Formula; Space group; Method; Result
Cd3 Hg1 Se6 Zn2; P3m1; DFT (r2SCAN); "cell volume V 322.0 Å³; number of atoms in the cell 12"
Al7 Cu2; P-31m; AM05; "cell volume V 133.9 Å³; number of atoms in the cell 9"
Ag1 Cs1 Mg1 Se2; Cmme; DFT (r2SCAN); cell volume V (Z = 4) 610.9 Å³
Nd3Au3Bi4; I-43d; r2SCAN+rVV10; "cell volume V 1068 Å³; number of formula units Z 4"
Ge2Sn7C; Imm2; DFT-PBEsol; "cell volume V 561.3 Å³; number of formula units Z 2"
C5 Hf1 Si4; Imm2; DFT-PBE; cell volume V (20 atoms) 229.8 Å³
ordered Sr0.5Ca0.5S0.5Se0.5; R3m; DFT-PBEsol; cell volume V (hexagonal axes, 12 atoms) 310.2 Å³
Ti2ZrRuN4; P-6m2; MS-PBEl; "cell volume V 84.45 Å³; number of formula units Z 1; volume per atom 10.56 Å³"
Al1 Bi2 Li1 Pb1; Pmmm; DFT-PBEsol; cell volume V (5 atoms) 157.2 Å³
Al2 Ba1 S2 Se2; Cccm; HSE12s; "cell volume V (Z = 4) 770.6 Å³; volume per atom 27.52 Å³"
Ag5In; R32; HSE03; cell volume V (hexagonal axes, 18 atoms) 330.3 Å³
Pt2 Sr1; P6/mmm; DFT-PBE; cell volume V (Z = 1) 72.51 Å³
La2 Mn1 O4; I4/mmm; r2SCAN+rVV10; "cell volume V (14 atoms) 193.8 Å³; volume per atom 13.84 Å³"
Ge1 Ru1 Si1 Y1; P21/m; DFT (r2SCAN); cell volume V (8 atoms) 146.2 Å³
full-Heusler Co2FeSi; -; DFT (r2SCAN); "cell volume V 175.2 Å³; number of formula units Z 4"
Co1 Pt2 Si4 Zr1; Pm; DFT-PBE; cell volume V (8 atoms) 120.6 Å³